DFT results

Task: estimate the DD-RSH-CAM result for Sc on Mg's site in magnesite (MgCO3) in R-3c.
Answer: charge-state transition level (+/0) referenced to the VBM 7.69 eV, charge-state transition level (+/0) under the CBM 2.46 eV, charge-state transition level (0/-) referenced to the VBM 8.11 eV, charge-state transition level (0/-) under the CBM 2.03 eV, charge-state transition level (-/2-) referenced to the VBM 8.97 eV and charge-state transition level (-/2-) under the CBM 1.18 eV

Task: estimate the HSE06 hybrid DFT result for the (V_P–V_Ga) defect complex in 3C-GaP.
Answer: charge-state transition level (2-/3-) referenced to the VBM 2.01 eV and charge-state transition level (2-/3-) under the CBM 0.23 eV

Q: What does r2SCAN with HSE06 band edges give for H_i in tetragonal Ba2CaWO6 (barium calcium tungsten oxide) in I4/m (remark: further charges may be stable)?
A: The charge-state transition level (+/0) referenced to the VBM is 3.73 eV and the charge-state transition level (+/0) under the CBM is 0.60 eV.

Q: What does DD-RSH-CAM give for V_La in tetragonal La2Ag2O2TeSe in P4mm (at (0, 0, 0.36), Wyckoff 1a) (remark: further charges may be stable)?
A: The charge-state transition level (+/2-) referenced to the VBM is 0.14 eV, the charge-state transition level (+/2-) under the CBM is 2.22 eV, the charge-state transition level (2-/3-) referenced to the VBM is 0.22 eV and the charge-state transition level (2-/3-) under the CBM is 2.14 eV.

Task: estimate the r2SCAN+rVV10 with HSE06 band edges result for Br_Se in cubic Cd3BeSe4 (cadmium beryllium selenide) in P-43m.
Answer: charge-state transition level (+/0) referenced to the VBM 2.10 eV and charge-state transition level (+/0) under the CBM 0.02 eV

Q: What does HSE06 hybrid DFT give for H_i in tetragonal AgIn2AsS2 in I-4m2?
A: The charge-state transition level (+/0) referenced to the VBM is 0.80 eV and the charge-state transition level (+/0) under the CBM is 0.00 eV.

Q: What does r2SCAN with HSE06 band edges give for Zn_Rh in cubic ZnRh2Se4 (zinc rhodium selenide) in Fd-3m (remark: further charges may be stable)?
A: The charge-state transition level (0/-) referenced to the VBM is 0.52 eV and the charge-state transition level (0/-) under the CBM is 0.81 eV.

Q: What does PBE0 give for the (Si_Hf–Mg_Hf) defect complex in monoclinic HfO2 in P21/c (remark: the host may rearrange around Mg_Hf–Si_Hf(0))?
A: The charge-state transition level (0/2-) referenced to the VBM is 2.01 eV.